Computed values

At the HSE06 level, V_N in C15H15NO8 (P-1) shows an E(0/1-) - E_VBM of 3.12 eV and an E_CBM - E(0/1-) of 0.15 eV.

According to r2SCAN, Ga2PdZr (Cmcm) has an E_form of -0.7 eV per atom.

At the r2SCAN level, Al7La6 (R-3m) shows a DOS at the Fermi level of 0.57 per eV per atom.

According to TPSS, Pb6SSe5 (C2/m) (remark: doubtful: it includes the strain energy of another functional's geometry) has an E_form of -0.6 eV per atom.

According to r2SCAN+U+rVV10 shifted to the HSE06 gap, MnCa2NaBr8 (P2/m) has a calculated offset of the absorption onset above the band gap of 0.09 eV, a photon energy at which the direct absorption coefficient reaches 10 μm⁻¹ of 1.52 eV, a direct absorption coefficient at 589 nm of 6.0 per μm and a maximum theoretical PV efficiency for a 0.5-micrometer-thick absorber (direct absorption only) of 28.4 %.

At the r2SCAN level, AlIn3Ba (I4mm) shows an orbital-resolved DOS at E_F for Ba 5d (eV⁻¹ per Ba atom) of 0.16, an orbital-resolved DOS at E_F for In 5s (eV⁻¹ per In atom) of 0.043, an orbital-resolved DOS at E_F for In 5p (eV⁻¹ per In atom) of 0.16 and an orbital-resolved DOS at E_F for Al 3p (eV⁻¹ per Al atom) of 0.18.

At the r2SCAN+rVV10 level, La6As2P3Te (C2/m) shows a cell volume per atom of 29 Å³ per atom.

According to r2SCAN+rVV10, LiF (100) on top of LiCoO2 (0001), lattice match 2 has a work of separation W_sep of 0.714 J/m^2, a minimum interfacial distance of 1.80 Å and an interface dipole potential step ΔV of 1.61 eV.

At the r2SCAN+D3(BJ) level, Cr3S2 (I4/mmm) shows an E_form of -0.2 eV per atom.

According to r2SCAN+rVV10, ScSe2 (P-1) has a shear modulus of 18.9 GPa, a modulus of elasticity in tension of 47.7 GPa, a negative ratio of transverse to axial strain of 0.26, a theoretical density of 4.46 g/cm3, a bulk modulus (K) of 30.0 GPa and an elastic anisotropy (universal index) of 3.6.

According to HISS, AuNi3 (Pm-3m) has an average DOS within approximately ±0.2 eV of the Fermi level of 0.630 states/eV per atom, a degree of spin polarisation around E_F of -77.02 % and a largest on-site spin moment of 0.902 μ_B.

According to r2SCAN, Y14LaCa (Amm2) has a principal EFG component V_zz at the Ca site of 1.05 ×10²¹ V/m², a Ca-site field-gradient asymmetry parameter of 0.28, a modulus of the calcium nuclear quadrupole coupling e²Qq/h of 1.04 MHz, a highest zero-field quadrupole resonance frequency of the Ca nuclei of 0.220 MHz, a principal EFG component V_zz at the La site of 0.48 ×10²¹ V/m² and a La-site field-gradient asymmetry parameter of 0.39.

According to r2SCAN+rVV10, β-PbO (Pbcm) (at 300 kelvin) has a lattice thermal conductivity along the a axis of 1.4 W m⁻¹ K⁻¹, a lattice contribution to the b-axis thermal conductivity of 3.4 W m⁻¹ K⁻¹ and a κ_L along c of 7.2 W m⁻¹ K⁻¹. Experiment gives PbO (phase not stated) a thermal conductivity of 2.77 W/(m K) (ceramic, 311 K, not fully dense, bulk density 7.98 g/cm3, high vacuum apparatus) and a thermal conductivity of 2.77 W/(m K) (ceramic, 310.9 K, bulk density 7.98 g/cm3).

At the r2SCAN+rVV10 level, amorphous Hf70Te30 oxide (remark: a learned potential made the glass) shows a harmonic phonon specific heat at 500 K of 0.344 J/g·K and a harmonic phonon specific heat at 600 K of 0.355 J/g·K.

According to r2SCAN+rVV10, Ag2AsSe5 (P1) has a DOS at the Fermi level of 0.45 per eV per atom.

At the r2SCAN+rVV10 level, TiP2S6 (Fdd2) shows an average Ti Bader charge of 1.88 e, an average P Bader charge of 1.36 e and an average S Bader charge of -0.77 e.